{"compound": "SnSi", "space_group": "Pmma", "method": "PET-OMAD-S (machine-learned potential)", "volume of the conventional unit cell [Å³]": 106.6, "number of formula units Z": 2}